formula & symmetry & method & unit cell volume [Å³] & number of atoms in the cell & volume per atom [Å³] \\
\hline
Sr2BiNbO6 & P4/mmm & SevenNet-l3i5 (machine-learned potential) & 156.2 & 10 & 15.62 \\